Compound, Space group, Functional, Remark, Magnetic moment per formula unit [μB]
SmHO2, P21/m, DFT (PBEsol), other calculations of this phase find no net moment, 5.0
K3B2As3, Cmcm, HSE06 hybrid DFT, -, 0.00
LiCaFeN2, C2/m, r2SCAN meta-GGA, -, 0.00
Ni2InRuO6, R3, r²SCAN+U, -, 1.0
ScPd7, Fm-3m, r2SCAN meta-GGA, -, 0.00
Rb2TcI4Br2, I4/mmm, r²SCAN+rVV10, -, 0.00
L12 MnPt3, -, r2SCAN meta-GGA, -, 4.62
Sc2Rh3Sn, P-3m1, r²SCAN+rVV10, -, 0.00
Zr2FeZn, P4/mmm, r2SCAN meta-GGA, -, 0.4
CuMnNiGeO6, R3, AM05, not the ground state, 4.02
V2PtN, P63/mmc, r2SCAN meta-GGA, the magnetic order is undecided, 0.00
LaBi6SbS12, P21/m, r²SCAN+rVV10, -, 0.00
Mn3Ge, P63/mmc, EV93, -, 4.85
Cs2MoI6, Fm-3m, r²SCAN+rVV10, -, 2.00
monoclinic copper germanium sulfide, -, HSEsol, -, 0.00
YSc3O6, Ia-3, PBE0, -, 0.00
Ca3BiO, Pm-3m, r2SCAN meta-GGA, the magnetic order is undecided, 0.17
Ba4ZnScOsMoO12, P63mc, r²SCAN+U+rVV10, -, 0.00
LaScSb, P4/nmm, r²SCAN+rVV10, -, 0.1
Cd2NiO4, C2/m, r²SCAN+U, -, 0.00
Tl2HgI4, P21, r²SCAN+rVV10, -, 0.00
PuNi2Si2, I4/mmm, HSE06 hybrid DFT, -, 0.00
Sr2LaF7, P3m1, HSE06 hybrid DFT, -, 0.00
LaV3O6, P21/c, r²SCAN+U, -, 0.00
La3Y2Mg3, Immm, r2SCAN meta-GGA, -, 0.00
AgCeCu2, P63/mmc, r2SCAN meta-GGA, another spin order may be lower, 0.88
RbLiSn2, P-1, r²SCAN+rVV10, -, 0.00
Li2MgH4, Cmmm, r²SCAN+rVV10, -, 0.00
CoNi, Pm-3m, TM, -, 2.47
Nb3CAs, Pnma, r2SCAN meta-GGA, -, 0.00
V3CoB2, Amm2, r2SCAN meta-GGA, -, 0.10
Pb2OsO5(OH), Cm, r2SCAN meta-GGA, -, 0.00